First-principles data

According to r2SCAN, AlTiZr (P6<sub>3</sub>/mmc, no. 194) has a unit-cell volume (Z = 2) of 111.2 Å³.